First-principles data

We ran r2SCAN meta-GGA on tetragonal TiCaBaO4 in #107 and found that its unit-cell volume is 197.7 Å³, its number of atoms in the cell is 14 and its volume per atom is 14.12 Å³.

When monoclinic NbCa2N3 in #15 is calculated with r2SCAN meta-GGA, the unit cell volume (24 atoms) is 368.9 Å³ and the volume per atom is 15.37 Å³.

We ran r²SCAN+rVV10 on trigonal In4Sr3Se5 in #164 and found that its conventional cell volume (12 atoms) is 351.6 Å³ and its volume per atom is 29.30 Å³.

When CaGe2O5 in P-1 is calculated with GGA-PBEsol, the unit-cell volume is 182.2 Å³, the number of atoms in the cell is 16 and the volume per atom is 11.39 Å³.

We ran r2SCAN meta-GGA on cubic Pu3CaK4O12 in #229 and found that its conventional cell volume is 615.6 Å³, its number of formula units Z is 2 and its volume per atom is 15.39 Å³.

We ran r2SCAN meta-GGA on cubic Ru2WMg in #225 and found that its unit cell volume (16 atoms) is 232.0 Å³.

When beta1-NiZn in P4/mmm is calculated with r2SCAN meta-GGA, the unit cell volume (Z = 1) is 23.25 Å³.

We ran SevenNet-l3i5 (machine-learned potential) on hexagonal Al3NiIr2Ti3 in #189 and found that its unit cell volume is 131.1 Å³ and its number of formula units Z is 1.

When orthorhombic GeSc2Se2Te2 in #44 is calculated with SevenNet-l3i5 (machine-learned potential), the unit cell volume (Z = 2) is 373.5 Å³.

When triclinic VTiMn2O6 in #2 is calculated with PBE+U, the unit cell volume (Z = 2) is 210.8 Å³.

We ran r2SCAN meta-GGA on triclinic Hf3H2F10 in #2 and found that its unit-cell volume is 353.4 Å³, its number of atoms in the cell is 30 and its volume per atom is 11.78 Å³.

We ran r²SCAN+rVV10 on hexagonal HfRaSe3 in #194 and found that its volume of the conventional unit cell (Z = 2) is 288.2 Å³.

When monoclinic Al6GaNAs6 in #8 is calculated with MACE-MPA-0 (machine-learned potential), the unit cell volume (28 atoms) is 594.9 Å³.

When monoclinic Pt3GeSi2 in #8 is calculated with PET-OMat-S (machine-learned potential), the conventional cell volume is 199.4 Å³ and the number of formula units Z is 2.

When tetragonal RhY4 in #87 is calculated with r2SCAN meta-GGA, the unit cell volume is 281.0 Å³ and the number of formula units Z is 2.

We ran PET-OMat-S (machine-learned potential) on monoclinic Nb5Ta5Ge6 in #8 and found that its cell volume is 541.9 Å³ and its number of atoms in the cell is 32.

When orthorhombic Ni3Ti2Si4 in #64 is calculated with PET-OMat-S (machine-learned potential), the conventional cell volume is 456.7 Å³ and the number of atoms in the cell is 36.

When Sc2O3 in C2/m is calculated with GGA-PBE, the unit cell volume (Z = 4) is 263.6 Å³.

We ran GGA-PBE on CsCl-type MnV and found that its cell volume V is 23.85 Å³ and its number of formula units Z is 1.

When tetragonal Zn4Ag3Rh in #123 is calculated with SevenNet-l3i5 (machine-learned potential), the volume of the conventional unit cell (Z = 1) is 126.1 Å³.

We ran OFR2 on tetragonal MgNaRbCl4 in #107 and found that its unit-cell volume (Z = 2) is 362.0 Å³.

When tetragonal Al8Ir in #139 is calculated with PET-OMat-S (machine-learned potential), the conventional cell volume is 280.5 Å³ and the number of atoms in the cell is 18.

We ran GGA-PBEsol on Sr2HfSnO6 in I4/m and found that its unit-cell volume (Z = 2) is 267.3 Å³ and its volume per atom is 13.36 Å³.

We ran GGA-PBEsol on monoclinic Sn3Pt2 in #11 and found that its conventional cell volume is 222.7 Å³ and its number of formula units Z is 2.

When tetragonal HgLiKTe2 in #119 is calculated with r2SCAN meta-GGA, the volume of the unit cell (10 atoms) is 313.2 Å³.

We ran r2SCAN meta-GGA on Ba8RhAu2Sb in P2/m and found that its conventional cell volume (Z = 1) is 588.5 Å³ and its volume per atom is 49.04 Å³.

When tetragonal Ru3MnV4 in #123 is calculated with r2SCAN meta-GGA, the volume of the unit cell is 106.7 Å³ and the number of atoms in the cell is 8.

We ran DFT-LDA on hexagonal Na3Sb and found that its unit cell volume is 219.1 Å³ and its number of formula units Z is 2.

We ran PET-MAD-S 1.6 (machine-learned potential) on Ga3AlN2As2 in Pm and found that its cell volume is 131.1 Å³ and its number of atoms in the cell is 8.

We ran r2SCAN meta-GGA on trigonal HfLaO in #143 and found that its conventional cell volume is 1389 Å³ and its number of formula units Z is 24.

When hexagonal TlNaO in #186 is calculated with r2SCAN meta-GGA, the unit cell volume (6 atoms) is 120.0 Å³.

We ran r2SCAN meta-GGA on monoclinic Ir2UGd in #11 and found that its cell volume V is 171.6 Å³ and its number of formula units Z is 2.